Calculated properties

Mn on Ca's site in BaCaO2 (Pnma) was studied in HSE, where its E(3+/2+) - E_VBM equals 0.21 eV, its E_CBM - E(3+/2+) equals 4.06 eV, its E(2+/1+) - E_VBM equals 0.84 eV, its E_CBM - E(2+/1+) equals 3.43 eV, its E(1+/0) - E_VBM equals 1.93 eV and its E_CBM - E(1+/0) equals 2.33 eV.

Within GGA-PBEsol, Ti4NiCu3 (Pmm2) is found to have an E_f of -0.20 eV per atom.

Within GGA-PBEsol, BaSrSe4Te2 (P21) (2 + 2 superlattice) is found to have an E_f of -1.06 eV per atom.

Bi₂CoHf₂Ir (#6) was studied in r²SCAN, where its E above hull equals 13 meV/atom, its cohesive energy equals 5.35 eV per atom, its volumetric mass density equals 13.67 g/cm^3 and its ΔEf with SOC equals -0.447 eV per atom.

Within r²SCAN + spin-orbit coupling, electrons in BiInO3 (Pcca) is found to have a (S²σ/τ)_max at T = 300 K of 2.4 ×10¹⁰ W/(m K² s), a (S²σ/τ)_max at T = 600 K of 6.6 ×10¹⁰ W/(m K² s) and a (S²σ/τ)_max at T = 900 K of 12 ×10¹⁰ W/(m K² s).

Ca₄N₂S (#63) was studied in r²SCAN shifted to the HSE06 gap, where its refractive index in the long-wavelength limit equals 2.33, its electronic part of the relative permittivity (εel) equals 5.41, its refractive index at 589 nm equals 2.61, its long-wavelength birefringence equals 0.070, its birefringence at a wavelength of 589 nm equals 0.177 and its threshold energy for direct absorption of 1 per micrometer equals 2.12 eV.

The point defect F(S) in BiS₂ (bismuth disulfide) (#12) (4i site at (0.16, 0, 0.84), under the growth conditions most favorable for the defect) was studied in r²SCAN+rVV10 with HSE06 band edges, where its defect formation energy of the +1 charge state for EF at the valence band edge equals 0.02 eV and its defect formation energy of the -1 charge state for EF at the valence band edge equals 2.94 eV.

The point defect V(As) in As₄SnSr₃ (#62) (on the 4c site with fractional coordinates (0.18, 0.25, 0.79)) was studied in r²SCAN+rVV10 with HSE06 band edges (remark: further charges may be stable), where its E(1+/1-) - E_VBM equals 0.98 eV and its E_CBM - E(1+/1-) equals 0.16 eV.